{"formula": "TaAu5", "sg": "P-62m", "xc": "N12", "volume of the conventional unit cell [Å³]": 102.7, "number of formula units Z": 1}
{"formula": "ScGa2F9", "sg": "P-3m1", "xc": "r²SCAN", "remark": "doubtful: two programs disagree under PBEsol", "volume of the conventional unit cell (Z = 1) [Å³]": 172.8}
{"formula": "AgPd3Zn2Si4", "sg": "C2", "xc": "HSE12", "volume of the conventional unit cell (20 atoms) [Å³]": 328.5}
{"formula": "InSb", "xc": "r²SCAN", "volume of the conventional unit cell (8 atoms) [Å³]": 281.7}
{"formula": "C3H9In", "sg": "P42/n", "xc": "HSE06+D3(BJ)", "volume of the conventional unit cell [Å³]": 1027, "number of atoms in the cell": 104, "volume per atom [Å³]": 9.877}
{"formula": "Cs2AuCl", "sg": "P4/mmm", "xc": "r2SCAN+rVV10", "volume of the conventional unit cell [Å³]": 142.1, "number of atoms in the cell": 4, "volume per atom [Å³]": 35.52}
{"formula": "LaScNi2Si2", "sg": "P-3m1", "xc": "PBEsol", "volume of the conventional unit cell (Z = 1) [Å³]": 102.5, "volume per atom [Å³]": 17.08}
{"formula": "LiLaNiSi", "sg": "F-43m", "xc": "B3LYP", "volume of the conventional unit cell (Z = 4) [Å³]": 284.2, "volume per atom [Å³]": 17.76}